Calculated properties

Q: What does PBE+D3(BJ) give for GeSe2 in Ibam?
A: The cell volume (Z = 4) is 337.2 Å³.

Task: estimate the r2SCAN meta-GGA result for La(CN2)Br in P21/m.
Answer: cell volume 170.4 Å³ and number of formula units Z 2

Task: estimate the PET-OMAD-S (machine-learned potential) result for Mg2HgS3 in Cc.
Answer: cell volume (24 atoms) 560.3 Å³

Q: What does HSE06+D3 give for C28H18N6 in P-1?
A: The cell volume (Z = 1) is 515.9 Å³.